Calculated properties

antifluorite K2Se by LDA => unit cell volume (12 atoms) 410.8 Å³
NbS3-I (P-1, #2) by r2SCAN+rVV10 => unit cell volume 307.4 Å³, number of formula units Z 4
MgZn4O5 (I-4m2, #119) by SevenNet-0 (machine-learned potential) => unit cell volume 247.9 Å³, number of formula units Z 2
PtPd2Al (Fmmm, #69) by EAM (force field) (remark: doubtful) => unit cell volume 476.7 Å³, number of atoms in the cell 32
ErFe2Al (P63/mmc, #194) by r2SCAN => unit cell volume (Z = 6) 385.4 Å³, volume per atom 16.06 Å³
fcc Pt by GFN1-xTB (tight binding) => unit cell volume (4 atoms) 69.13 Å³
TiGeO4 (Cmmm) by r2SCAN+U => unit cell volume (Z = 2) 118.8 Å³, volume per atom 9.900 Å³
Ag5Cd2O6 (P-31m, #162) by r2SCAN => unit cell volume (Z = 1) 188.6 Å³
MgIn2S4 (Fd-3m) by PBE => unit cell volume 1292 Å³, number of atoms in the cell 56
PuSb (Fm-3m, #225) by SevenNet-0 (machine-learned potential) => unit cell volume 245.2 Å³, number of atoms in the cell 8
Ta2WMo2O14 (C2/m, #12) by r2SCAN+rVV10 => unit cell volume 546.8 Å³, number of formula units Z 2, volume per atom 14.39 Å³
RuPdSi4 (R-3m, #166) by PET-OMat-S (machine-learned potential) => unit cell volume (hexagonal axes, Z = 3) 281.8 Å³